Au4MnCu in P2/m by DFT-LDA -> DOS within ~0.4 eV of E_F 0.422 states/eV per atom, spin polarisation of the electronic states near the Fermi level -28.54 %, largest atomic spin magnetic moment 3.723 μ_B
manganese carbide Mn₃C in Pnma by r2SCAN meta-GGA -> maximum phonon frequency 579 cm⁻¹, mean phonon frequency 270 cm⁻¹, Debye temperature θ_D from the average phonon frequency 518 K, widest phononic band gap 86 cm⁻¹, vibrational energy at 0 K 50.2 meV atom⁻¹, constant-volume specific heat (Cv, 298 K) 0.482 J/g·K